G0W0@r²SCAN run on KGeNbO5 (Pna2_1, orthorhombic), start: r²SCAN finished: minimum direct G0W0 band gap (r2SCAN starting point) = 5.86 eV, smallest vertical gap minus band gap by single-shot GW on r2SCAN orbitals = 0.02 eV